crystal; space group; theory; shear modulus (VRH average) [GPa]; Hill-averaged Young's modulus [GPa]; highest phonon frequency at q = 0 for the cell used in the calculation [cm⁻¹]; energy relative to the ordered R3̄m structure [meV per atom]; νH; longitudinal sound speed in the polycrystalline material [km/s]
ScZrP₂; Imma, No. 74; MACE-MPA-0 (machine-learned potential); 83.16; 199.8; 366.7; 0.718; 0.201; 7.041